DFT results

Calculations on Pd₄In₃ [R3̄] with r2SCAN yield a compression modulus of 126 GPa. With r2SCAN, we obtain for Ti₅Al₂C₃ MAX phase a compression modulus of 159 GPa.